When Fe3Al4 (#139) is calculated with SOGGA, the net moment is 3.17 μB/formula unit.
We ran r²SCAN+rVV10 on Cd12Zn3SiSe16 (#217) and found that its net moment is 0.00 μB/formula unit.
We ran r²SCAN+rVV10 on Sr3Sn4Se7 (P1) and found that its net moment is 0.00 μB/formula unit.
When Zn2TiON2 (#186) is calculated with r²SCAN, the net moment is 0.00 μB/formula unit.